Simulation summary

HfGeTe (P4/nmm) by r2SCAN, with faces that a learned potential relaxed and DFT didn't => formation energy of a 5 nm particle, from slabs that a learned potential relaxed and DFT didn't -0.605 eV per atom